First-principles data

formula & symmetry & theory & result \\
\hline
monoclinic C11H10AgN3O3 & P2/c & r2SCAN+rVV10 & electron mass (at 5° from a) 1.5 m_e; electron mass (along b) 6.7 m_e; electron mass (at 5° from the normal to the ab plane) 6.7 m_e \\
ZrNpCaO$_{6}$ & P$\bar{3}$1c & DFT-r2SCAN & electron mass (in the ab plane) 21 m_e \\
AuYLa$_{2}$Te$_{5}$ & Cmc2$_{1}$ & r2SCAN+rVV10 & electron mass (along a) 0.32 m_e; electron mass (along c) 0.56 m_e; electron mass (along b) 0.75 m_e \\
CsGaSe$_{2}$O$_{6}$ & C2/m & DFT-r2SCAN & electron mass (along b) 1.7 m_e; electron mass (normal to the ab plane) 10 m_e; electron mass (along a) 30 m_e \\
C$_{12}$H$_{8}$CdN$_{2}$O$_{3}$S$_{2}$ & P$\bar{1}$ & r2SCAN+rVV10 & electron mass (at 16° from c) 1.3 m_e; electron mass (at 10° from a) 5.5 m_e; electron mass (at 3° from the normal to the ac plane) 23 m_e \\
K2Zn6O7 & P42/mnm & DFT-r2SCAN & electron mass (in the ab plane) 0.30 m_e; electron mass (along c) 0.26 m_e \\
C$_{9}$H$_{17}$NO$_{6}$ & P2$_{1}$ & r2SCAN+rVV10 & electron mass (at 5° from c) 2.2 m_e; electron mass (at 5° from the normal to the bc plane) 11 m_e \\
HgBaCsF$_{6}$ & Imma & DFT-r2SCAN & electron mass (along c) 12 m_e; electron mass (along a) 24 m_e \\
tungsten bronze-type Ta$_{5}$CeK$_{2}$O$_{15}$ & - & r2SCAN+U & electron mass (in the ab plane) 2.5 m_e; electron mass (along c) 0.42 m_e \\
Mg(NO3)2 & P-3m1 & r2SCAN+rVV10 & electron mass (in the ab plane) 0.99 m_e; electron mass (along c) 2.0 m_e \\
PuAcO$_{5}$H & C2/c & DFT-r2SCAN & electron mass (along c) 2.6 m_e \\
CsBaVO4 & Pnma & DFT-r2SCAN & electron mass (along a) 5.2 m_e; electron mass (along c) 12 m_e; electron mass (along b) 20 m_e \\